Within r2SCAN+rVV10, NaBiPaS$_4$ (Imma, #74) is found to have a sizes of spin moments (with spin-orbit coupling, Pa) of 0.83 μB.
Within r²SCAN, Y$_3$Ag (P4/mmm, #123) is found to have a nearest neighbours (Y–Ag) of 3.14 Å and a nearest neighbours (Y–Y) of 3.60 Å.
Within r²SCAN, SrPd$_4$Al$_6$ (P$\bar{6}$m2, #187) (remark: metallic, and in good metals electrons carry most of the heat) is found to have a bulk over shear modulus of 2.35, a longitudinal sound speed of 5.51 km/s, a transverse sound speed of 2.87 km/s, a mean sound speed of 3.21 km/s, a Debye temperature of 371 K and a minimum lattice thermal conductivity of 0.94 W/(m K).
Within r²SCAN, BaMg3Ag2 (C2/m) is found to have a permittivity at 633 nm (ε1) of -13 and a permittivity at 633 nm (ε2) of 9.4.